Computed values

crystal, symmetry, system, method, out-of-plane strain normal to (001) [%]
Ni₂PdPtFe₆, "P4mm, #99", ε_biax = -4.5% in the (001) plane, PBEsol, 7.939
Rh₂TiGe₂, "I4/mmm, #139", ε_biax = +3% in the (001) plane, r²SCAN, -2.545